Calculated properties

double perovskite Ba$_2$CaIrO$_6$, temp. 600 K by r2SCAN → lattice thermal conductivity 1.3 W/mK, κ$_{lat}$ without phonon-isotope scattering 1.3 W/mK, lattice thermal conductivity including grain-boundary scattering (100 nm grains) 1.3 W/mK, phonon thermal diffusivity 0.51 mm²/s, isochoric volumetric heat capacity 2.66 MJ/(m³ K), C$_v$-weighted anharmonic phonon linewidth as % of frequency 7.1
Nb2TiMoC4 in I-4m2 by PET-MAD-S 1.6 (machine-learned potential) → softest optical mode frequency at q = 0 (negative if unstable) 57.29 cm-1
Ga1 Rh1 Sc4 Zn2 in No. 166 by r2SCAN → electric field gradient V$_{zz}$ at Rh 0.95 ×10²¹ V/m², EFG asymmetry parameter η at the Rh site 0.00, electric field gradient V$_{zz}$ at Zn 0.67 ×10²¹ V/m², EFG asymmetry parameter η at the Zn site 0.00, magnitude of e²qQ/h at the Zn site 1.98 MHz, highest-frequency Zn NQR line 0.594 MHz
Ge1 Ni2 Ti1 in No. 194 by MACE-MPA-0 (machine-learned potential) → softest optical mode frequency at q = 0 (negative if unstable) 86.39 cm-1
Se in Cc by r2SCAN+rVV10 → modulus of rigidity 2.9 GPa, Young's modulus E 7.7 GPa, Poisson's ratio σ 0.34, mass density 3.78 g/cc, incompressibility K 7.5 GPa, A$_U$ 6.1; vs measured: Se (P3121): bulk modulus = 8.3 GPa (298 K); Se (amorphous): Young's modulus = 9.62 GPa, Poisson's ratio = 0.33; Se (gray, P3121): shear modulus = 6.46 GPa; Se (hexagonal chains, P3121): density = 4.81 g/cm³ (298 K)
Cu2 F1 O4 P1 in No. 15 by r2SCAN (remark: without LO-TO splitting) → highest phonon wavenumber at q = 0 (without LO–TO splitting) 1133 cm-1
strontium/indium arsenide (001) interface by r2SCAN → interfacial energy γ -3.70 J m-2
Ge1 Se3 Te4 Y8 in No. 166 by r2SCAN+rVV10 → Y 4d projected DOS at the Fermi level (states/eV per Y atom) 0.68, Ge 4s projected DOS at the Fermi level (states/eV per Ge atom) 0.007, Ge 4p projected DOS at the Fermi level (states/eV per Ge atom) 0.089, Te 5s projected DOS at the Fermi level (states/eV per Te atom) 0.005, Te 5p projected DOS at the Fermi level (states/eV per Te atom) 0.085, Se 4p projected DOS at the Fermi level (states/eV per Se atom) 0.050